When PtTh2H3O2 (space group Immm) is calculated with r2SCAN+rVV10, the unit cell volume (Z = 2) is 200.3 Å³.

We ran r²SCAN on Ba3TeO6 (barium orthotellurate) (space group Fm-3m) and found that its cell volume is 690.0 Å³ and its number of atoms in the cell is 40.

When NiAl3 (nickel trialuminide) (space group P-6m2) is calculated with PBEsol, the unit cell volume (4 atoms) is 56.72 Å³.

When Heusler MnCo2Si (space group Fm-3m) is calculated with PBEsol, the unit-cell volume (16 atoms) is 173.4 Å³.